DFT results

compound, space group, functional, r2SCAN superconducting coherence length in the clean limit [nm], London magnetic penetration depth of the defect-free crystal from r2SCAN [nm], electron–phonon coupling constant times mean square phonon energy in r2SCAN [meV²], ω_log (r2SCAN) [meV], superconducting thermodynamic critical field B_c at T = 0 K [mT]
Y3Ni6Ga2, Im-3m, DFT-r2SCAN, 695, 109, 118, 15.6, 3